Simulation summary

| Crystal | Symmetry | System | experiment | Method | Remark | Result |
|---|---|---|---|---|---|---|
| FeNi2Ir3 | #12 | - | - | r2SCAN | - | Fe 3d projected DOS at the Fermi level (states/eV per Fe atom) 0.59; Ni 3d projected DOS at the Fermi level (states/eV per Ni atom) 0.98; Ir 5d projected DOS at the Fermi level (states/eV per Ir atom) 0.85 |
| potassium tetraperoxotantalate | #121 | - | - | HSE06 | - | theoretical band gap 5.4 eV |
| 51.9BaO–24.4B2O3–23.7Al2O3 glass (mol%) | - | - | - | r2SCAN with HSE06's shift | a learned potential made the glass | theoretical optical gap E_opt from Tauc extrapolation 5.779 eV; refractive index at 633 nm 1.668 |
| Ta4RhAl | I422 | - | - | LDA | - | near-Fermi-level density of states (DOS, window half-width ≈ 0.2 eV) 0.896 states/eV per atom |
| bismuthinite (bismuth(III) sulfide) | #62 | +3.6% shear strain between [010] and [100] | Bi2S3 (Pnma): smallest direct gap = 1.7 eV (electrodeposited film) | r2SCAN+D3(BJ) | - | theoretical direct band gap 1.694 eV |
| ScAg2GaS4 | #82 | - | - | MACE-MPA-0 (machine-learned potential) | - | C44 20.01 GPa; Poisson's ratio from the Hill-averaged bulk and shear moduli 0.383; vL (polycrystal) 4.174 km s⁻¹; polycrystalline shear wave velocity 1.819 km s⁻¹; Debye temperature ΘD from the average sound velocity 213.5 K |
| antiperovskite Ca3SnO | Pm-3m | -1.5% uniaxial strain along [111] | - | CHGNet 0.3.0 (machine-learned potential) | - | strain energy 0.813 meV atom⁻¹; uniaxial stress (tension positive) -0.806 GPa |
| La2CrPt3As4 | #115 | - | - | HSE06 | - | theoretical band gap 0.0 eV |
| K2AcReO6 | Fm-3m | - | - | r2SCAN | - | formation energy from the elements -2.4 eV/atom |
| Cs2GaBSe4 | #5 | - | - | r2SCAN+rVV10 | - | formation energy from the elements -0.9 eV/atom |
| Mg14ZrCu | P-6m2 | - | - | r2SCAN | - | dNN(Mg–Cu) 2.98 Å; shortest Mg–Mg bond length 3.03 Å; dNN(Mg–Zr) 3.12 Å |
| gallium(III) arsenide | - | boron-hydrogen pair (B_Ga–H_i) | - | r2SCAN | - | Eb (B_Ga⁰ + H_i¹⁺ ⇌ (B_Ga–H_i)¹⁺, positive = bound) 0.23 eV; Eb (B_Ga⁰ + H_i¹⁻ ⇌ (B_Ga–H_i)¹⁻, positive = bound) 1.04 eV |
| TaFe5 | Cmmm | - | - | r2SCAN | - | D(EF) 0.50 per eV per atom |
| Ba2V3O9 | #4 | (001) facet, top layer O, then BaO, from the bulk band edges | - | r2SCAN | - | VBM depth below vacuum 4.7 eV |
| Ba3Sr12Ca | P4/mmm | - | - | r2SCAN | - | cohesive energy 1.85 eV/atom; ρ 2.68 g/cm^3 |
| Ca3MgAg3 | #63 | - | - | PBEsol | - | bulk modulus K 42 GPa |
| Ti2Rh | #227 | - | - | r2SCAN | - | volume 15 A^3/atom |
| Sc14HfAl | Amm2 | - | - | r2SCAN | - | saturation magnetization 0.041 T; spin polarization ratio at the Fermi level -14 % |
| CsKNaP | #164 | - | - | r2SCAN | - | volume 35 A^3/atom |
| Pt2SnSe6 | #12 | - | - | r2SCAN+rVV10 | - | elastic stiffness C44 47.1 GPa; elastic stiffness C55 14.2 GPa; elastic stiffness C66 11.6 GPa; elastic stiffness C15 1.7 GPa; elastic stiffness C25 2.9 GPa; elastic stiffness C35 17.3 GPa |
| CaPt3Si2 | C2/m | - | - | r2SCAN | - | unscreened Drude plasma frequency ħω_p 3.88 eV; smallest principal value of unscreened ħω_p 2.60 eV; energy of the lowest plasmon mode 18.32 eV; negative of the ratio of the real to the imaginary part of the permittivity at 633 nm 0.40; fraction of incident sunlight absorbed by an opaque specimen 40 %; fraction of daylight transmitted by a 10-nm-thick film 31 % |
| HfAu3Al | #221 | - | - | r2SCAN | - | main component Vzz of the EFG tensor at Hf 11.0 ×10²¹ V/m²; ηQ(Hf) 0.00; main component Vzz of the EFG tensor at Al 0.31 ×10²¹ V/m²; ηQ(Al) 0.00 |
| NiCo6Ge | #187 | +1.5% biaxial strain in the (0001) plane | - | LDA (VWN) | - | magnetization M 1.1 μB per atom |
| CuFe(PO4)2 | #11 | - | - | r2SCAN+U | - | E_above_hull 56 meV atom⁻¹; ρ 3.56 g/cm^3 |
| NiH2P2O6·6H2O | #14 | - | - | r2SCAN+U+rVV10 shifted to the HSE06 gap | - | refractive index extrapolated to infinite wavelength 1.55; high-frequency relative permittivity 2.40; refractive index at 589 nm 1.56; double refraction at long wavelengths 0.009; refractive-index anisotropy at 589 nm 0.008; Abbe's number 69 |
| cadmium(II) fluoride | #136 | - | CdF2 (Fm-3m): band gap = 8.0 eV (approximate) | HSE06 | - | theoretical band gap 5.0 eV |
| orthorhombic europium trifluoride | - | - | density = 6.793 g/cm³ (orthorhombic YF3 type, X-ray density, X-ray diffraction) | r2SCAN | - | modulus of rigidity (G) 52.8 GPa; Young's modulus of elasticity 138 GPa; Poisson ratio 0.31; ρ 6.82 g/cm^3; bulk modulus under hydrostatic loading 119 GPa; elastic anisotropy index Aᵁ 0.36 |
| ordered GaAs0.875P0.125 | #216 | electrons as charge carriers | - | HSE06 with spin–orbit coupling | - | (S²σ/τ)_max at T = 300 K subject to abs(S) ≥ 100 μV/K 1.1 ×10¹⁰ W/(m K² s); (S²σ/τ)_max at T = 600 K subject to abs(S) ≥ 100 μV/K 38 ×10¹⁰ W/(m K² s) |
| TaGaSb | P4/nmm | - | - | PBEsol | - | volume 19 A^3/atom |
| cubic Co2FeGa(100) on tetragonal PbBrF(001) | - | - | - | r2SCAN+rVV10 with HSE06 band edges | this method failed a lab check: a barrier's change between two metals on one substrate | hole Schottky barrier 3.07 eV |
| Ba2MgBi2 | #36 | at 600 K | - | r2SCAN+rVV10 | - | lattice thermal conductivity κL 0.74 W/(m·K); isotopically pure lattice thermal conductivity 0.75 W/(m·K); lattice thermal conductivity at a grain size of 100 nm 0.61 W/(m·K); lattice thermal diffusivity 0.72 mm²/s; CV per unit volume 1.03 MJ/(m³ K); specific-heat-weighted anharmonic phonon linewidth in percent of frequency 3.8 |
| cubic Ac(100) on hexagonal BeO(10-10) | - | - | - | r2SCAN+rVV10 with HSE06 band edges | this method failed a lab check: a barrier's change between two metals on one substrate | electron Schottky barrier 3.86 eV; hole Schottky barrier 5.74 eV |